DFT results

formula  symmetry  functional  result
LaIr2P2  P4/nmm  r2SCAN  G 91.1 GPa; Young's modulus E 235 GPa; Poisson coefficient 0.29; density 11.4 g cm⁻³; inverse volume compressibility 185 GPa; elastic anisotropy index Aᵁ 0.08
Hf2Mn3Si  P63/mmc  r2SCAN  G 103 GPa; Young's modulus E 238 GPa
Ga4Ni9Mn3  P4/mmm  r2SCAN  G 69.3 GPa; Young's modulus E 184 GPa; Poisson coefficient 0.32; density 8.58 g cm⁻³; inverse volume compressibility 174 GPa; elastic anisotropy index Aᵁ 3.5
In2Au2Sr  Pnma  PBEsol  G 20 GPa; Young's modulus E 55 GPa
CsTa4Te6  P-1  r2SCAN+rVV10  G 17 GPa; Young's modulus E 42 GPa
Cs3KAg2Sb2  Pm  r2SCAN+rVV10  G 6.9 GPa; Young's modulus E 18.4 GPa; Poisson coefficient 0.33; density 4.76 g cm⁻³; inverse volume compressibility 17.7 GPa; elastic anisotropy index Aᵁ 2.3
Fe3Si2O8  P21/c  r2SCAN+U  G 68.3 GPa; Young's modulus E 175 GPa
Pb2HgHf9  P4/mmm  r2SCAN  G 57 GPa; Young's modulus E 146 GPa